First-principles data

Mg5NiO6 (C2/m) by HSE06 -> high-frequency dielectric constant ε∞ 3.24, refraction index 1.80, optical anisotropy Δn 0.002, sub-bandgap reflectance 0.082, αel 11.3 Å³ per formula unit
VDyO4 (#141) by r2SCAN -> high-frequency dielectric constant ε∞ 3.99, ε_ionic 6.98, refraction index 2.00, optical anisotropy Δn 0.191, sub-bandgap reflectance 0.111, αel 9.48 Å³ per formula unit
PdCaBa3O6 (#167) by HSE06 -> high-frequency dielectric constant ε∞ 4.50, refraction index 2.12, optical anisotropy Δn 0.038, sub-bandgap reflectance 0.129, αel 22.8 Å³ per formula unit
CrMn3O8 (#186) by HSE06 -> high-frequency dielectric constant ε∞ 7.37, refraction index 2.72, optical anisotropy Δn 0.283, sub-bandgap reflectance 0.213, αel 19.7 Å³ per formula unit
V5CdTl4O15Cl (#75) by HSE06 -> high-frequency dielectric constant ε∞ 3.89, refraction index 1.97, optical anisotropy Δn 0.088, sub-bandgap reflectance 0.107, αel 53.5 Å³ per formula unit
ScGa2AlO6 (C2/c) by r2SCAN -> high-frequency dielectric constant ε∞ 3.65, ε_ionic 7.90, refraction index 1.91, optical anisotropy Δn 0.050, sub-bandgap reflectance 0.098, αel 12.0 Å³ per formula unit
AgPb2Br5 (C2/c) by HSE06 -> high-frequency dielectric constant ε∞ 5.40, refraction index 2.32, optical anisotropy Δn 0.084, sub-bandgap reflectance 0.159, αel 32.8 Å³ per formula unit
double perovskite Ba2ScTaO6 (Fm-3m) by HSE06 -> high-frequency dielectric constant ε∞ 4.28, refraction index 2.07, optical anisotropy Δn 0.000, sub-bandgap reflectance 0.121, αel 17.4 Å³ per formula unit
Ag3SbF12 (#2) by PBEsol+U -> high-frequency dielectric constant ε∞ 4.13, ε_ionic 2.48, refraction index 2.03, optical anisotropy Δn 0.527, sub-bandgap reflectance 0.116, αel 29.2 Å³ per formula unit
V2Ca2O7 (#12) by HSE06 -> high-frequency dielectric constant ε∞ 3.30, refraction index 1.82, optical anisotropy Δn 0.061, sub-bandgap reflectance 0.084, αel 16.7 Å³ per formula unit
CuTa2F12 (P-1) by r2SCAN+rVV10 and HSE06 -> high-frequency dielectric constant ε∞ 2.27, ε_ionic 3.29, refraction index 1.51, optical anisotropy Δn 0.022, sub-bandgap reflectance 0.041, αel 13.9 Å³ per formula unit
Li2C5O5·2H2O (#15) by r2SCAN and r2SCAN+rVV10 -> high-frequency dielectric constant ε∞ 2.94, ε_ionic 3.29, refraction index 1.71, optical anisotropy Δn 0.312, sub-bandgap reflectance 0.069, αel 16.2 Å³ per formula unit
VCrY2O8 (#22) by HSE06 -> high-frequency dielectric constant ε∞ 3.89, refraction index 1.97, optical anisotropy Δn 0.206, sub-bandgap reflectance 0.107, αel 18.6 Å³ per formula unit
AlVO4 (P2/c) by r2SCAN -> high-frequency dielectric constant ε∞ 6.27, ε_ionic 25.5, refraction index 2.50, optical anisotropy Δn 0.329, sub-bandgap reflectance 0.184, αel 8.31 Å³ per formula unit
BaSrGeS4 (P21/m) by HSE06 -> high-frequency dielectric constant ε∞ 4.51, refraction index 2.12, optical anisotropy Δn 0.029, sub-bandgap reflectance 0.129, αel 23.6 Å³ per formula unit
SrYAgSeS2 (Cmcm) by HSE06 -> high-frequency dielectric constant ε∞ 5.66, refraction index 2.38, optical anisotropy Δn 0.143, sub-bandgap reflectance 0.167, αel 21.3 Å³ per formula unit
Mn2Ca11N10 (#8) by r2SCAN and HSE06 -> high-frequency dielectric constant ε∞ 5.08, ε_ionic 13.6, refraction index 2.25, optical anisotropy Δn 0.232, sub-bandgap reflectance 0.149, αel 55.6 Å³ per formula unit
Sn2SiS4 (#14) by r2SCAN and r2SCAN+rVV10 -> high-frequency dielectric constant ε∞ 7.32, ε_ionic 14.6, refraction index 2.71, optical anisotropy Δn 0.162, sub-bandgap reflectance 0.212, αel 27.7 Å³ per formula unit
Ta2NiBa3O9 (#164), structure from r2SCAN with the rVV10 vdW correction by HSE06 (remark: on the structure from r²SCAN+rVV10) -> high-frequency dielectric constant ε∞ 4.36
Ga2AlAsSe3 (Cm) by HSE06 -> high-frequency dielectric constant ε∞ 7.04, refraction index 2.65, optical anisotropy Δn 0.060, sub-bandgap reflectance 0.205, αel 26.9 Å³ per formula unit
Fe2Ba3O6 (#139) by r2SCAN+U and HSE06 -> high-frequency dielectric constant ε∞ 4.41, ε_ionic 14.7, refraction index 2.10, optical anisotropy Δn 0.137, sub-bandgap reflectance 0.126, αel 21.9 Å³ per formula unit
CoBa2Cl6 (#14) by HSE06 -> high-frequency dielectric constant ε∞ 3.23, refraction index 1.80, optical anisotropy Δn 0.008, sub-bandgap reflectance 0.081, αel 23.7 Å³ per formula unit
Mo2WS6 (#187) by HSE06 -> high-frequency dielectric constant ε∞ 10.5, refraction index 3.24, optical anisotropy Δn 1.482, sub-bandgap reflectance 0.279, αel 30.4 Å³ per formula unit
LaDyO3 (Pnma) by r2SCAN -> high-frequency dielectric constant ε∞ 4.29
AuNa2Sb (#63) by r2SCAN and r2SCAN+rVV10 -> high-frequency dielectric constant ε∞ 13.9, ε_ionic 6.85, refraction index 3.73, optical anisotropy Δn 1.899, sub-bandgap reflectance 0.333, αel 19.5 Å³ per formula unit
SnBa3P3 (#14) by r2SCAN and r2SCAN+rVV10 -> high-frequency dielectric constant ε∞ 9.24, ε_ionic 16.1, refraction index 3.04, optical anisotropy Δn 0.073, sub-bandgap reflectance 0.255, αel 38.5 Å³ per formula unit
ZnSr2O3 (#62) by HSE06 -> high-frequency dielectric constant ε∞ 3.58, refraction index 1.89, optical anisotropy Δn 0.036, sub-bandgap reflectance 0.095, αel 9.67 Å³ per formula unit
Al2BaTe4 (#97) by HSE06 -> high-frequency dielectric constant ε∞ 6.19, refraction index 2.49, optical anisotropy Δn 0.239, sub-bandgap reflectance 0.182, αel 37.2 Å³ per formula unit
NaMn(SCN)3·3H2O (#147) by HSE06 -> high-frequency dielectric constant ε∞ 3.02, refraction index 1.74, optical anisotropy Δn 0.197, sub-bandgap reflectance 0.072, αel 25.3 Å³ per formula unit
Ag2Si2O5 (#60) by r2SCAN (remark: has imaginary modes) -> high-frequency dielectric constant ε∞ 3.19, refraction index 1.79, optical anisotropy Δn 0.111, sub-bandgap reflectance 0.080, αel 12.7 Å³ per formula unit, highest infrared-active longitudinal optical mode frequency 1257 cm^-1
TiNa2TeO6 (#146) by r2SCANh -> high-frequency dielectric constant ε∞ 3.41, lowest optical phonon frequency at Γ 165 cm^-1, highest zone-centre phonon wavenumber with the longitudinal-optical (LO) correction 765 cm^-1
Fe2LuO4 (#6) by HSE06 -> high-frequency dielectric constant ε∞ 6.92, refraction index 2.63, optical anisotropy Δn 1.179, sub-bandgap reflectance 0.202, αel 12.4 Å³ per formula unit